Task: estimate the GGA-PBEsol result for AgAu₃Al₄O₈ in Imm2.
Answer: unit cell volume 353.3 Å³, number of formula units Z 2 and volume per atom 11.04 Å³

Q: What does PET-MAD-S 1.6 (machine-learned potential) give for Ga₅P₄Sb in Imm2?
A: The unit cell volume is 434.2 Å³ and the number of atoms in the cell is 20.

Q: What does BEEF-vdW give for hexagonal lanthanum bromide in P6₃/m?
A: The unit cell volume (8 atoms) is 261.8 Å³ and the volume per atom is 32.73 Å³.

Q: What does MS0 give for BeHgGe₂P₄ in I4̄?
A: The unit cell volume (16 atoms) is 313.9 Å³.

Task: estimate the SOGGA result for RbKCdSn in Amm2.
Answer: unit cell volume (Z = 4) 608.2 Å³ and volume per atom 38.01 Å³

Task: estimate the GGA-PBEsol result for WTiSiN in Pmm2.
Answer: unit cell volume (4 atoms) 50.05 Å³ and volume per atom 12.51 Å³

Task: estimate the r²SCAN result for RuIrGa₂ in Fm3̄m.
Answer: unit cell volume 217.4 Å³, number of formula units Z 4 and volume per atom 13.59 Å³

Task: estimate the HSE result for BeSiB in F-43m.
Answer: unit cell volume 116.6 Å³ and number of formula units Z 4

Task: estimate the r²SCAN result for In₂GaBSb₂P₂ in Pmm2.
Answer: unit cell volume (8 atoms) 194.8 Å³

Q: What does optB88-vdW give for TaW3Mo2 in P4/mmm?
A: The unit cell volume (Z = 1) is 98.04 Å³ and the volume per atom is 16.34 Å³.

Task: estimate the MACE-MPA-0+D3(BJ) (machine-learned potential) result for GaB₃N₂P₂ in Imm2 (remark: doubtful: it relaxed to a cell whose proportions differ from the given one's by over 8%).
Answer: unit cell volume 219.8 Å³, number of atoms in the cell 16 and volume per atom 13.74 Å³

Task: estimate the HSE12s result for TiTa₅Ni₂ in P4̄m2.
Answer: unit cell volume (Z = 1) 127.5 Å³

Task: estimate the PET-MAD-S 1.6+D3(BJ) (machine-learned potential) result for Ga4Se3S in P3m1.
Answer: unit cell volume (8 atoms) 188.5 Å³

Q: What does r²SCAN give for Mg3ZnO4 in Pm-3m?
A: The unit cell volume (8 atoms) is 75.28 Å³ and the volume per atom is 9.410 Å³.

Task: estimate the MACE-MPA-0 (machine-learned potential) result for KAlSnPbO₆ in R3.
Answer: unit cell volume (hexagonal axes) 397.6 Å³, number of atoms in the cell 30 and volume per atom 13.25 Å³

Q: What does GGA-PBEsol give for MgScNS in P4/mmm?
A: The unit cell volume is 56.46 Å³, the number of formula units Z is 1 and the volume per atom is 14.12 Å³.

Q: What does r²SCAN give for Cu₂Au₃ in P4₁32?
A: The unit cell volume is 304.0 Å³ and the number of atoms in the cell is 20.

Task: estimate the r2SCANh result for TlCuMg17Cd5S24 in P1.
Answer: unit cell volume (48 atoms) 1108 Å³ and volume per atom 23.09 Å³

Task: estimate the DFT-LDA result for AuCuGaAl in F4̄3m.
Answer: unit cell volume (Z = 4) 231.2 Å³

Q: What does r2SCAN+SOC give for NaLi₂AsBr₆ in R3̄?
A: The unit cell volume (hexagonal axes, Z = 3) is 811.7 Å³ and the volume per atom is 27.06 Å³.

Q: What does r²SCAN give for MgHgS₂ in P4̄m2?
A: The unit cell volume is 97.00 Å³ and the number of formula units Z is 1.

Task: estimate the r2SCAN+U result for Ti₂GeO₆ in P4₂/mnm.
Answer: unit cell volume 181.4 Å³ and number of atoms in the cell 18

Task: estimate the r²SCAN result for Sc2TiCu3 in Cmmm.
Answer: unit cell volume 192.9 Å³, number of atoms in the cell 12 and volume per atom 16.08 Å³

Task: estimate the PET-OMat-S+D3(BJ) (machine-learned potential) result for Zn₂SnGeN₄ in Pc.
Answer: unit cell volume 200.2 Å³, number of atoms in the cell 16 and volume per atom 12.52 Å³